an optimally tuned hybrid with spin-orbit coupling run on KBa2V4Si2N11 (P4bm) finished: calculated E_g = 1.90 eV
r2SCAN meta-GGA run on BiO₂ (Pnna, no. 52) finished: energy separation ΔE to the next valence band = 0.00 eV